formula; space group; system; method; remark; ΔE for site exchange of a nearby atom pair [eV]
Y2Ru2O7; Fd-3m; (Ru_Y + Y_Ru) defect complex, charge: 0; DFT (r2SCAN); -; 3.30
Zr5C4; R-3m; C and Zr on each other's sites, charge: 0; DFT (r2SCAN); ends as another defect, in which an exchanged atom lies far from the site that it was given; 11.95
FeCo2B; Pnma; (Co_Fe + Fe_Co) defect complex, charge: 0; DFT (r2SCAN); -; 0.19
YSc5N6; C2/m; (Sc_Y + Y_Sc) defect complex, charge: 0; DFT (r2SCAN); -; 0.00
In3Se4; R-3m; (In_Se + Se_In) defect complex, charge: 0; r2SCAN+rVV10; -; 2.75
Y4Fe3B6; C2/m; Fe and Y on each other's sites, charge: 0; DFT (r2SCAN); -; 1.51
ThMoB4; Cmmm; (B_Mo + Mo_B) defect complex, charge: 0; DFT (r2SCAN); ends as another defect, in which an exchanged atom lies far from the site that it was given; 4.13
MoB; I41/amd; (B_Mo + Mo_B) defect complex, charge: 0; DFT (r2SCAN); ends as another defect, in which an exchanged atom lies far from the site that it was given; 8.40
Ta2Si; I4/mcm; (Si_Ta + Ta_Si) defect complex, charge: 0; DFT (r2SCAN); -; 4.94
SrSbF5; Pbcm; Sb and Sr on each other's sites, charge: 0; DFT (r2SCAN); -; 1.08
MgZr2F10; C2/c; (Mg_Zr + Zr_Mg) defect complex, charge: 0; DFT (r2SCAN); -; 1.21
Mg2RhPd; Fm-3m; (Pd_Rh + Rh_Pd) defect complex, charge: 0; DFT (r2SCAN); -; 0.02
TaNb2O6; P42/mnm; (Nb_Ta + Ta_Nb) defect complex, charge: 0; DFT (r2SCAN); -; -0.28
AgCrTiS4; I212121; (Cr_Ti + Ti_Cr) defect complex, charge: 0; DFT (r2SCAN); -; -0.01